Calculated properties

Formula; Symmetry; Functional; Result
Sc₆AuAl₃; P2₁/m; DFT-r2SCAN; states at Fermi level with spin-orbit coupling 0.67 per eV per atom
Ta₁₄WMo; P4/mmm; DFT-r2SCAN; states at Fermi level with spin-orbit coupling 1.16 per eV per atom
Ta₆V₅Ru; Immm; DFT-r2SCAN; "states at Fermi level with spin-orbit coupling 1.18 per eV per atom; cohesive energy with spin-orbit coupling 6.33 eV/atom"
NpPt₆B₂; P6/mmm; DFT-r2SCAN; states at Fermi level with spin-orbit coupling 0.39 per eV per atom
Bi₃AsTe₃; P2₁/m; r2SCAN+rVV10; states at Fermi level with spin-orbit coupling 0.10 per eV per atom
Tl₅Rh₂Cl₁₂; C2/m; r2SCAN+rVV10; states at Fermi level with spin-orbit coupling 0.11 per eV per atom
Y₂IrSn₂; C2/m; DFT-r2SCAN; states at Fermi level with spin-orbit coupling 0.44 per eV per atom
NiIr₃Ga₄; I4/mmm; DFT-r2SCAN; states at Fermi level with spin-orbit coupling 0.29 per eV per atom
Pd₅IrTe₁₂; C2/m; r2SCAN+rVV10; states at Fermi level with spin-orbit coupling 0.39 per eV per atom
HfMnAs; Pnma; DFT-r2SCAN; states at Fermi level with spin-orbit coupling 0.55 per eV per atom
Ni6PtSb; Fm-3m; DFT-r2SCAN; states at Fermi level with spin-orbit coupling 0.83 per eV per atom
NbV₄W; F-43m; DFT-r2SCAN; "states at Fermi level with spin-orbit coupling 0.27 per eV per atom; cohesive energy with spin-orbit coupling 5.49 eV/atom"
Np₂N₃; Ia-3; DFT-r2SCAN; states at Fermi level with spin-orbit coupling 0.38 per eV per atom
Ce₄GePo₃; I4/mmm; r2SCAN+rVV10; states at Fermi level with spin-orbit coupling 1.12 per eV per atom
CaBi₂UO₈; Cmmm; DFT-r2SCAN; states at Fermi level with spin-orbit coupling 0.15 per eV per atom
Pd₃Au₂Bi₂; C2/m; DFT-r2SCAN; states at Fermi level with spin-orbit coupling 0.35 per eV per atom
BaIrAuBi₂; P2₁/m; r2SCAN+rVV10; states at Fermi level with spin-orbit coupling 0.48 per eV per atom
YbBe₂Si₂; P4/nmm; DFT-r2SCAN; states at Fermi level with spin-orbit coupling 0.28 per eV per atom
Ca₂Rh₃PdSb₄; P-4m2; DFT-r2SCAN; states at Fermi level with spin-orbit coupling 0.51 per eV per atom
Fe₂CoIr₃; Cmmm; DFT-r2SCAN; "states at Fermi level with spin-orbit coupling 0.43 per eV per atom; cohesive energy with spin-orbit coupling 5.56 eV/atom"
Y3Pt4Ge4; Immm; DFT-r2SCAN; states at Fermi level with spin-orbit coupling 0.33 per eV per atom
URh6Pb; P4/mmm; DFT-r2SCAN; states at Fermi level with spin-orbit coupling 0.83 per eV per atom
YHfAg₆; Pmm2; DFT-r2SCAN; states at Fermi level with spin-orbit coupling 0.44 per eV per atom
La₂AuGe₃; C2/m; DFT-r2SCAN; states at Fermi level with spin-orbit coupling 0.48 per eV per atom